rhombohedral Li8ThO6 [#148] / DFT-r2SCAN / unit cell volume (hexagonal axes, Z = 3): 457.2 Å³
trigonal Fe2Si [#164] / DFT-r2SCAN / unit cell volume (6 atoms): 63.18 Å³
orthorhombic Bi2RuO5 [#62] / r²SCAN+rVV10 / unit cell volume: 489.6 Å³ / number of formula units Z: 4
Al2PbBr6 [R3] / MACE-MPA-0+D3(BJ) (machine-learned potential) / unit cell volume (hexagonal axes): 933.3 Å³ / number of formula units Z: 3 / volume per atom: 34.57 Å³